DFT results

DFT-r2SCAN predicts that TiCrGaC [P63mc] has a magnitude of the Cr quadrupole coupling constant of 3.07 MHz, a max. NQR freq. (Cr) of 1.72 MHz, an electric field gradient V_zz at Ga of -13.9 ×10²¹ V/m², a Ga quadrupolar asymmetry parameter η_Q of 0.12, a magnitude of the Ga quadrupole coupling constant of 57.3 MHz and a max. NQR freq. (Ga) of 28.7 MHz.
DFT-r2SCAN predicts that trigonal Gd2O2Se [No. 164] has a magnitude of the O quadrupole coupling constant of 1.04 MHz, a max. NQR freq. (O) of 0.313 MHz, an electric field gradient V_zz at Se of 5.69 ×10²¹ V/m² and a Se quadrupolar asymmetry parameter η_Q of 0.01.
r²SCAN+rVV10 gives Cs2GeOSeS [C2/m] a magnitude of the S quadrupole coupling constant of 26.5 MHz and a max. NQR freq. (S) of 13.3 MHz.
DFT-r2SCAN gives tetragonal BaBiInO6Sr [No. 134] a magnitude of the Bi quadrupole coupling constant of 10.9 MHz, a max. NQR freq. (Bi) of 1.72 MHz, an electric field gradient V_zz at In of 1.17 ×10²¹ V/m², an In quadrupolar asymmetry parameter η_Q of 0.96, a magnitude of the In quadrupole coupling constant of 21.9 MHz and a max. NQR freq. (In) of 3.36 MHz.